When monoclinic MgHgS₂ (Cm) is calculated with r2SCAN meta-GGA, the mean electron effective mass is 0.20 m_e.

We ran HSE06 hybrid DFT on monoclinic Na₂CuMnO₄ (P2/m) and found that its theoretical least direct gap is 1.98 eV.